According to DFT (r2SCAN), Mg2BaO3 (space group No. 71) has a formation enthalpy of -2.9 eV/atom.

According to hybrid DFT (HSE06), CaCsAs (space group No. 129) has a formation enthalpy of -1.0 eV/atom.

At the TM level, BaSbAs (space group P21/m) (remark: doubtful: it includes the strain energy of another functional's geometry) shows a formation enthalpy of -0.9 eV/atom.

At the DFT (r2SCAN) level, NiLa2S (space group No. 63) shows a formation enthalpy of -1.3 eV/atom.

According to DFT (r2SCAN), La2Ba3Sb4 (space group No. 76) has a formation enthalpy of -1.4 eV/atom.

According to r2SCAN+rVV10, AuCsI2Cl (space group No. 139) has a formation enthalpy of -1.0 eV/atom.

At the r2SCAN+rVV10 level, Y6Ge2AsTe3 (space group No. 12) shows a formation enthalpy of -1.6 eV/atom.

At the DFT (r2SCAN) level, Ga4AlP4As (space group I-4m2) shows a formation enthalpy of -0.5 eV/atom.

According to DFT (r2SCAN), Pd3B (space group No. 62) has a formation enthalpy of -0.3 eV/atom.

According to DFT (r2SCAN), Ni7PdSi8 (space group No. 8) has a formation enthalpy of -0.5 eV/atom.

According to DFT (r2SCAN), ZnCdPbO4 (space group No. 74) has a formation enthalpy of -1.2 eV/atom.

At the MACE-MPA-0 (machine-learned potential) level, LiLuPtGe (space group F-43m) shows a formation enthalpy of -0.9 eV/atom.